First-principles data

| Formula | Symmetry | Theory | Result |
|---|---|---|---|
| Co1 Sc1 W1 | Imma | MACE-MPA-0 (machine-learned potential) | volume of the unit cell 190.6 Å³; number of formula units Z 4 |
| Au3 Ba2 Ge1 | Pmm2 | BEEF-vdW | volume of the unit cell 176.5 Å³; number of atoms in the cell 6 |
| Pb1 S1 Se4 Zn4 | I-4m2 | PET-OMat-S (machine-learned potential) | volume of the unit cell 512.1 Å³; number of atoms in the cell 20 |
| Be1 Cd1 S4 Zn2 | P3m1 | GGA-PBEsol | volume of the unit cell 153.5 Å³; number of formula units Z 1 |
| N2 Nb1 Zr1 | P4/mmm | GGA-PBEsol | volume of the unit cell 44.51 Å³; number of formula units Z 1 |
| 1:2 ordered perovskite Ba3CaNb2O9 | - | r²SCAN | volume of the unit cell (Z = 1) 221.1 Å³; volume per atom 14.74 Å³ |
| Nb1 W1 | R-3m | GGA-PBEsol | volume of the unit cell (hexagonal axes) 101.7 Å³; number of formula units Z 3 |
| AlB3N4 | P-4m2 | CHGNet 0.3.0 (machine-learned potential) | volume of the unit cell 55.60 Å³; number of atoms in the cell 8 |
| Hf1 Si2 Ti1 | Pmn2_1 | MACE-MPA-0 (machine-learned potential) | volume of the unit cell 127.4 Å³; number of formula units Z 2 |
| S1 Sn2 Te1 | P4/mmm | r2SCAN+rVV10 | volume of the unit cell 113.2 Å³; number of formula units Z 1 |
| Ga2 Ni5 Y12 | Imm2 | r²SCAN | volume of the unit cell 926.1 Å³; number of atoms in the cell 38 |
| Au1 Pt2 Zn6 | C2/m | PET-MAD-S 1.6 (machine-learned potential) | volume of the unit cell 261.5 Å³; number of formula units Z 2 |